Crystal & Symmetry & Case & Functional & Remark & Result \\
\hline
Ag$_2$PdF$_4$ & #139 & - & r²SCAN & - & ω$_{LO}$,max 543 cm^-1 \\
SrCaRu$_2$O$_8$ & #164 & - & r²SCAN shifted to the HSE06 gap & - & long-wavelength limit of the optical refractive index n$_∞$ 1.97; optical permittivity ε$_{opt}$ 3.88; real part of the complex refractive index at 589 nm 2.09; Δn(λ → ∞) 0.043; Δn(589 nm) 0.101; direct optical absorption onset E$_{onset}$ at 1 μm⁻¹ 2.62 eV \\
La$_2$Pt$_5$Ga$_3$ & #72 & - & r²SCAN & - & Ga 4s orbital occupancy per atom 1.2; gallium 4s band centre (filled states only, Fermi level at zero) -6.97 eV; Ga 4p orbital occupancy per atom 2.1; gallium 4p band centre (filled states only, Fermi level at zero) -3.54 eV \\
PbSnTe$_2$ & #123 & Pb 4f core level, reference: lead, in space group 225 & r²SCAN & - & core-level binding energy referenced to the VBM 137.74 eV; core-level binding energy shift 0.84 eV; core-level shift excluding final-state screening 0.39 eV; relaxation contribution to the binding energy shift 0.44 eV \\
NaLa$_2$TaO$_6$ & #14 & - & vdW-DF3-opt1 & - & theoretical band-gap energy 4.2 eV \\
MgZn$_3$Se$_4$ & #121 & carriers: holes & PBEsol, with HSE06's band energies & - & μ$_h$ (best axis, full matrix elements) 57 cm²/(V s); in-plane hole mobility (ab plane of a tetragonal, trigonal or hexagonal crystal) 57 cm²/(V s); c-axis hole mobility (tetragonal, trigonal or hexagonal crystal) 57 cm²/(V s); μ(m*$_{DOS}$/m$_0$)^(3/2) for holes 71 cm²/(V s); hole transport lifetime τ$_{tr}$ 25 fs; absolute value of the Seebeck coefficient S at p = 10¹⁸ cm⁻³ (p-type, same model) 470 μV K⁻¹ \\
(100)-oriented Ba$_5$Fe$_4$S$_{11}$ surface & #31 & top layer S, then Ba and BaS, from the bulk band edges & HSE & - & surface EA 3.2 eV \\
monoclinic bismuth dioxide (111)/cubic silicon (111) junction & - & - & r²SCAN+rVV10 & - & shortest interatomic distance across the interface 1.64 Å \\
beta-beryllium monoxide & - & +1% uniaxial strain along [110] & PET-MAD-S 1.6 (machine-learned potential) & - & total energy per atom referenced to zero strain 0.773 meV/atom; stress along the uniaxial loading direction (positive for tension) 3.464 GPa \\
Mg$_2$Pd$_3$Sn$_3$ & #193 & - & r²SCAN & - & optical reflectivity R at 450 nm 63 %; optical reflectivity R at 550 nm 66 %; optical reflectivity R at 633 nm 65 %; optical reflectivity R at 650 nm 65 % \\
Fm-3m Ca(100) on P4/nmm WO3(001) & - & - & r²SCAN+rVV10 & - & shortest interatomic distance across the interface 2.24 Å; interface dipole potential -3.12 eV \\
Li$_2$TaNbO$_6$ & #146 & lithium-on-tantalum antisite defect, in the growth that favours it most & r²SCAN with HSE06 band edges & further charges may be stable & defect formation energy with E$_F$ halfway between the VBM and CBM 2.90 eV \\
Pd$_2$AuF$_8$ & #12 & - & r²SCAN & - & valence-band hole effective mass at an angle of 15° to a 1.9 m0; hole effective mass along [010] 2.5 m0; m* of holes at 15° from the normal to (001) 3.0 m0 \\
AlPTe$_3$Se & #1 & - & HSE & - & theoretical band-gap energy 1.1 eV \\
Y3NbO & Pm-3m & - & r²SCAN+rVV10 & - & ρ 5.80 g/cm^3; energy relative to competing phases 229 meV/atom; cohesive energy E$_c$ 5.60 eV per atom; DOS at the Fermi level 0.79 per eV per atom \\
tetragonal cadmium germanium arsenide (110)/tetragonal AlInAs$_2$ (112) [zincblende (110)] heterojunction, fit 3 & - & - & r²SCAN+rVV10 & not checked against measurements & valence band offset E$_v$(CdGeAs$_2$) − E$_v$(AlInAs$_2$) 0.21 eV; conduction band offset E$_c$(CdGeAs$_2$) − E$_c$(AlInAs$_2$) -0.80 eV \\
TiCr$_5$ & #12 & - & OFR2 & - & electronic density of states near the Fermi level (within about 0.2 eV) 0.654 states/eV per atom \\
In$_{0.633}$Ru$_{0.367}$Sb & #216 & random solid solution & r²SCAN+rVV10 & The cell didn't keep the structure that is given, since its atoms moved up to 1.9 Å from their sites and it was strained by 8%, so its values are those of a distorted form & average volume per atom 27 Å^3/atom \\
CdZr$_6$N$_4$ & #63 & - & r²SCAN+rVV10 & - & B$_0$ 190 GPa \\
ScIrZn$_2$ & #139 & - & PET-OMAD-S (machine-learned potential) & - & average volume per atom 15 Å^3/atom \\
Ce$_3$B$_2$N$_4$ & #71 & - & r²SCAN & - & Drude plasma frequency 1.29 eV; v$_F$,rms 1.14 ×10⁵ m/s; min. plasma freq. 0.76 eV; largest principal plasma frequency 1.73 eV \\
Ru$_4$Pt & #194 & gold atom occupying a platinum lattice site, 25% Au & r²SCAN & - & electronic density of states near the Fermi level (within about 0.4 eV) 0.907 states/eV per atom \\
chromic arsenate & #109 & - & r²SCAN+U & - & shear modulus μ 122 GPa; E-modulus 309 GPa; Poisson's coefficient ν 0.27; ρ 5.51 g/cm^3; K 218 GPa; universal anisotropy index A^U 2.6 \\
SrCaO$_2$ & #141 & vacancy on the oxygen sublattice & r²SCAN with HSE06 band edges & further charges may be stable & transition level ε(2+/1+) measured from the VBM 2.33 eV; transition level ε(2+/1+) measured down from the CBM 2.69 eV; transition level ε(1+/0) measured from the VBM 3.97 eV; donor ionization energy (1+/0) 1.05 eV \\